Within DFT-r2SCAN, intermetallic TiPtCuIn (space group F$\bar{4}$3m, cubic) is found to have a formation energy relative to the convex hull of 27 meV per atom, a cohesive energy per atom of 4.70 eV per atom, a total density of states (TDOS) at E$_F$ of 0.40 per eV per atom, a bare electronic specific heat coefficient γ of 3.76 mJ/(mol K²), a crystallographic density D$_x$ of 11.06 g/cm³ and a formation energy per atom including spin-orbit coupling of -0.526 eV per atom.

intermetallic Mg$_5$Rh$_4$Ga$_2$ (space group P$\bar{1}$, triclinic) was studied in DFT-r2SCAN, where its formation energy relative to the convex hull equals 38 meV per atom, its cohesive energy per atom equals 3.82 eV per atom, its total density of states (TDOS) at E$_F$ equals 0.25 per eV per atom, its bare electronic specific heat coefficient γ equals 6.4 mJ/(mol K²) and its crystallographic density D$_x$ equals 6.31 g/cm³.

the strontium palladium silicide Sr$_2$Pd$_3$Si$_5$ (space group Ibam, orthorhombic) was studied in DFT-r2SCAN, where its formation energy relative to the convex hull equals 0.0 meV per atom, its cohesive energy per atom equals 4.58 eV per atom, its total density of states (TDOS) at E$_F$ equals 0.32 per eV per atom, its bare electronic specific heat coefficient γ equals 7.7 mJ/(mol K²) and its crystallographic density D$_x$ equals 5.77 g/cm³.

Within DFT-r2SCAN, intermetallic VMnFe$_4$ (space group P2/c, monoclinic) is found to have a formation energy relative to the convex hull of 119 meV per atom, a cohesive energy per atom of 4.40 eV per atom, a total density of states (TDOS) at E$_F$ of 0.64 per eV per atom, a bare electronic specific heat coefficient γ of 9.00 mJ/(mol K²) and a crystallographic density D$_x$ of 7.44 g/cm³.

MgPtAgIn (space group F-43m) was studied in DFT-r2SCAN, where its formation energy relative to the convex hull equals 36 meV per atom, its cohesive energy per atom equals 3.65 eV per atom, its total density of states (TDOS) at E$_F$ equals 0.28 per eV per atom, its bare electronic specific heat coefficient γ equals 2.60 mJ/(mol K²), its crystallographic density D$_x$ equals 10.48 g/cm³ and its formation energy per atom including spin-orbit coupling equals -0.466 eV per atom.

Within DFT-r2SCAN, intermetallic HfNiAl$_3$ (space group Pnma, orthorhombic) is found to have a formation energy relative to the convex hull of 72 meV per atom, a cohesive energy per atom of 4.89 eV per atom, a total density of states (TDOS) at E$_F$ of 0.36 per eV per atom, a bare electronic specific heat coefficient γ of 4.25 mJ/(mol K²), a crystallographic density D$_x$ of 6.78 g/cm³ and a formation energy per atom including spin-orbit coupling of -0.530 eV per atom.

Within DFT-r2SCAN, the cerium uranium neptunium sulfide CeU$_3$Np$_2$S$_6$ (space group C2/m, monoclinic) is found to have a formation energy relative to the convex hull of 6 meV per atom, a cohesive energy per atom of 5.86 eV per atom, a total density of states (TDOS) at E$_F$ of 0.69 per eV per atom, a bare electronic specific heat coefficient γ of 19.4 mJ/(mol K²), a crystallographic density D$_x$ of 9.41 g/cm³ and a formation energy per atom including spin-orbit coupling of -1.919 eV per atom.

Sc$_6$Sn$_2$ON (space group Fm$\bar{3}$m, cubic) was studied in DFT-r2SCAN, where its formation energy relative to the convex hull equals 51 meV per atom, its cohesive energy per atom equals 5.29 eV per atom, its total density of states (TDOS) at E$_F$ equals 0.73 per eV per atom, its bare electronic specific heat coefficient γ equals 17.3 mJ/(mol K²), its crystallographic density D$_x$ equals 5.10 g/cm³ and its formation energy per atom including spin-orbit coupling equals -1.459 eV per atom.

WCoSi (space group Pnma) was studied in DFT-r2SCAN, where its formation energy relative to the convex hull equals 85 meV per atom, its cohesive energy per atom equals 6.09 eV per atom, its total density of states (TDOS) at E$_F$ equals 0.47 per eV per atom, its bare electronic specific heat coefficient γ equals 3.33 mJ/(mol K²), its crystallographic density D$_x$ equals 12.13 g/cm³ and its formation energy per atom including spin-orbit coupling equals -0.289 eV per atom.

Within DFT-r2SCAN, intermetallic Ta$_4$NbW (space group P4/mmm, tetragonal) is found to have a formation energy relative to the convex hull of 11 meV per atom, a cohesive energy per atom of 7.74 eV per atom, a total density of states (TDOS) at E$_F$ of 1.06 per eV per atom, a bare electronic specific heat coefficient γ of 14.94 mJ/(mol K²), a crystallographic density D$_x$ of 15.72 g/cm³ and a formation energy per atom including spin-orbit coupling of -0.034 eV per atom.

Within DFT-r2SCAN, the rubidium manganese iridium oxide Rb$_2$MnIr$_3$O$_{12}$ (space group R$\bar{3}$m, rhombohedral) is found to have a formation energy relative to the convex hull of 33 meV per atom, a cohesive energy per atom of 4.51 eV per atom, a total density of states (TDOS) at E$_F$ of 0.46 per eV per atom, a bare electronic specific heat coefficient γ of 19.6 mJ/(mol K²), a crystallographic density D$_x$ of 6.62 g/cm³ and a formation energy per atom including spin-orbit coupling of -1.180 eV per atom.

intermetallic PdAu$_6$Zn$_2$ (space group C2/m, monoclinic) was studied in DFT-r2SCAN, where its formation energy relative to the convex hull equals 88 meV per atom, its cohesive energy per atom equals 3.18 eV per atom, its total density of states (TDOS) at E$_F$ equals 0.30 per eV per atom, its bare electronic specific heat coefficient γ equals 6.30 mJ/(mol K²), its crystallographic density D$_x$ equals 15.65 g/cm³ and its formation energy per atom including spin-orbit coupling equals -0.122 eV per atom.

intermetallic CaPdPtGa$_2$ (space group I$\bar{4}$m2, tetragonal) was studied in DFT-r2SCAN, where its formation energy relative to the convex hull equals 57 meV per atom, its cohesive energy per atom equals 4.34 eV per atom, its total density of states (TDOS) at E$_F$ equals 0.47 per eV per atom, its bare electronic specific heat coefficient γ equals 5.55 mJ/(mol K²), its crystallographic density D$_x$ equals 8.59 g/cm³ and its formation energy per atom including spin-orbit coupling equals -0.818 eV per atom.

Within DFT-r2SCAN, Hf$_4$C$_2$N (space group C2/m, monoclinic) is found to have a formation energy relative to the convex hull of 96 meV per atom, a cohesive energy per atom of 7.64 eV per atom, a total density of states (TDOS) at E$_F$ of 0.31 per eV per atom, a bare electronic specific heat coefficient γ of 5.11 mJ/(mol K²), a crystallographic density D$_x$ of 12.86 g/cm³ and a formation energy per atom including spin-orbit coupling of -1.143 eV per atom.

Within DFT-r2SCAN, intermetallic Co$_5$Pt$_4$ (space group I4/mmm, tetragonal) is found to have a formation energy relative to the convex hull of 22 meV per atom, a cohesive energy per atom of 5.26 eV per atom, a total density of states (TDOS) at E$_F$ of 0.78 per eV per atom, a bare electronic specific heat coefficient γ of 16.47 mJ/(mol K²), a crystallographic density D$_x$ of 15.23 g/cm³ and a formation energy per atom including spin-orbit coupling of -0.100 eV per atom.

Within DFT-r2SCAN, CrNi14Ga (space group P4/mmm) is found to have a formation energy relative to the convex hull of 23 meV per atom, a cohesive energy per atom of 4.51 eV per atom, a total density of states (TDOS) at E$_F$ of 0.94 per eV per atom, a bare electronic specific heat coefficient γ of 35.5 mJ/(mol K²) and a crystallographic density D$_x$ of 9.05 g/cm³.

Within DFT-r2SCAN, RuZnSi4 (space group I4/mcm) is found to have a formation energy relative to the convex hull of 135 meV per atom, a cohesive energy per atom of 4.55 eV per atom, a total density of states (TDOS) at E$_F$ of 0.07 per eV per atom, a bare electronic specific heat coefficient γ of 0.96 mJ/(mol K²) and a crystallographic density D$_x$ of 5.34 g/cm³.

Within DFT-r2SCAN, the scandium iron arsenide Sc$_6$FeAs$_2$ (space group P$\bar{6}$2m, hexagonal) is found to have a formation energy relative to the convex hull of 23 meV per atom, a cohesive energy per atom of 4.58 eV per atom, a total density of states (TDOS) at E$_F$ of 0.77 per eV per atom, a bare electronic specific heat coefficient γ of 16.38 mJ/(mol K²) and a crystallographic density D$_x$ of 4.39 g/cm³.

Within DFT-r2SCAN, the manganese rhodium gallium germanide Mn$_2$Rh$_4$GaGe (space group R$\bar{3}$m, rhombohedral) is found to have a formation energy relative to the convex hull of 0.0 meV per atom, a cohesive energy per atom of 5.03 eV per atom, a total density of states (TDOS) at E$_F$ of 0.14 per eV per atom, a bare electronic specific heat coefficient γ of 2.56 mJ/(mol K²) and a crystallographic density D$_x$ of 10.09 g/cm³.

intermetallic Hf$_3$CoNi$_2$Al$_3$ (space group P$\bar{6}$2m, hexagonal) was studied in DFT-r2SCAN, where its formation energy relative to the convex hull equals 23 meV per atom, its cohesive energy per atom equals 5.48 eV per atom, its total density of states (TDOS) at E$_F$ equals 0.54 per eV per atom, its bare electronic specific heat coefficient γ equals 11.43 mJ/(mol K²), its crystallographic density D$_x$ equals 9.52 g/cm³ and its formation energy per atom including spin-orbit coupling equals -0.605 eV per atom.

Within DFT-r2SCAN, the zirconium iron boride Zr$_2$Fe$_5$B$_4$ (space group Fmmm, orthorhombic) is found to have a formation energy relative to the convex hull of 248 meV per atom, a cohesive energy per atom of 5.74 eV per atom, a total density of states (TDOS) at E$_F$ of 0.44 per eV per atom, a bare electronic specific heat coefficient γ of 11.4 mJ/(mol K²) and a crystallographic density D$_x$ of 6.92 g/cm³.

Within DFT-r2SCAN, intermetallic AgAuZn$_2$ (space group Cm, monoclinic) is found to have a formation energy relative to the convex hull of 26 meV per atom, a cohesive energy per atom of 2.44 eV per atom, a total density of states (TDOS) at E$_F$ of 0.23 per eV per atom, a bare electronic specific heat coefficient γ of 2.16 mJ/(mol K²), a crystallographic density D$_x$ of 11.6 g/cm³ and a formation energy per atom including spin-orbit coupling of -0.138 eV per atom.

Within DFT-r2SCAN, Sc8PtAu2 (space group C2/m) is found to have a formation energy relative to the convex hull of 26 meV per atom, a cohesive energy per atom of 4.72 eV per atom, a total density of states (TDOS) at E$_F$ of 0.35 per eV per atom, a bare electronic specific heat coefficient γ of 9.1 mJ/(mol K²), a crystallographic density D$_x$ of 6.69 g/cm³ and a formation energy per atom including spin-orbit coupling of -0.672 eV per atom.

intermetallic ScMg$_3$Ni$_4$ (space group P4/mmm, tetragonal) was studied in DFT-r2SCAN, where its formation energy relative to the convex hull equals 101 meV per atom, its cohesive energy per atom equals 3.66 eV per atom, its total density of states (TDOS) at E$_F$ equals 0.44 per eV per atom, its bare electronic specific heat coefficient γ equals 8.24 mJ/(mol K²) and its crystallographic density D$_x$ equals 5.13 g/cm³.

CaIrGeSi$_2$ (space group I4mm, tetragonal) was studied in DFT-r2SCAN, where its formation energy relative to the convex hull equals 68 meV per atom, its cohesive energy per atom equals 5.12 eV per atom, its total density of states (TDOS) at E$_F$ equals 0.35 per eV per atom, its bare electronic specific heat coefficient γ equals 4.15 mJ/(mol K²), its crystallographic density D$_x$ equals 6.68 g/cm³ and its formation energy per atom including spin-orbit coupling equals -0.625 eV per atom.

intermetallic TiV$_3$ (space group Cmcm, orthorhombic) was studied in DFT-r2SCAN, where its formation energy relative to the convex hull equals 39 meV per atom, its cohesive energy per atom equals 4.65 eV per atom, its total density of states (TDOS) at E$_F$ equals 0.91 per eV per atom, its bare electronic specific heat coefficient γ equals 8.60 mJ/(mol K²) and its crystallographic density D$_x$ equals 5.62 g/cm³. Experimentally, V0.75Ti0.25 (alloy, bcc, Im-3m) has a Sommerfeld coefficient of 10.6 mJ/(mol K²) (normal state).

intermetallic MgGa$_9$Al$_2$ (space group P4/mmm, tetragonal) was studied in DFT-r2SCAN, where its formation energy relative to the convex hull equals 112 meV per atom, its cohesive energy per atom equals 2.80 eV per atom, its total density of states (TDOS) at E$_F$ equals 0.37 per eV per atom, its bare electronic specific heat coefficient γ equals 10.4 mJ/(mol K²) and its crystallographic density D$_x$ equals 5.61 g/cm³.

the nickel iridium selenide NiIrSe$_4$ (space group P2/m, monoclinic) was studied in r2SCAN+rVV10, where its formation energy relative to the convex hull equals 30 meV per atom, its cohesive energy per atom equals 4.24 eV per atom, its total density of states (TDOS) at E$_F$ equals 0.33 per eV per atom, its bare electronic specific heat coefficient γ equals 4.74 mJ/(mol K²), its crystallographic density D$_x$ equals 8.26 g/cm³ and its formation energy per atom including spin-orbit coupling equals -0.351 eV per atom.

intermetallic Pt$_5$Sn (space group C2/m, monoclinic) was studied in DFT-r2SCAN, where its formation energy relative to the convex hull equals 36 meV per atom, its cohesive energy per atom equals 5.50 eV per atom, its total density of states (TDOS) at E$_F$ equals 0.81 per eV per atom, its bare electronic specific heat coefficient γ equals 11.46 mJ/(mol K²), its crystallographic density D$_x$ equals 18.96 g/cm³ and its formation energy per atom including spin-orbit coupling equals -0.198 eV per atom.

intermetallic Mg$_3$Rh$_2$Ag (space group Cmmm, orthorhombic) was studied in DFT-r2SCAN, where its formation energy relative to the convex hull equals 0.0 meV per atom, its cohesive energy per atom equals 3.58 eV per atom, its total density of states (TDOS) at E$_F$ equals 0.19 per eV per atom, its bare electronic specific heat coefficient γ equals 2.70 mJ/(mol K²) and its crystallographic density D$_x$ equals 6.87 g/cm³.

Within DFT-r2SCAN, the lanthanum gold silicide La$_2$Au$_5$Si$_3$ (space group Ibam, orthorhombic) is found to have a formation energy relative to the convex hull of 4 meV per atom, a cohesive energy per atom of 4.58 eV per atom, a total density of states (TDOS) at E$_F$ of 0.42 per eV per atom, a bare electronic specific heat coefficient γ of 9.9 mJ/(mol K²), a crystallographic density D$_x$ of 11.01 g/cm³ and a formation energy per atom including spin-orbit coupling of -0.714 eV per atom.

Within DFT-r2SCAN, intermetallic SrAlSn$_2$ (space group P2$_1$/m, monoclinic) is found to have a formation energy relative to the convex hull of 71 meV per atom, a cohesive energy per atom of 3.36 eV per atom, a total density of states (TDOS) at E$_F$ of 0.22 per eV per atom, a bare electronic specific heat coefficient γ of 2.04 mJ/(mol K²), a crystallographic density D$_x$ of 5.03 g/cm³ and a formation energy per atom including spin-orbit coupling of -0.382 eV per atom.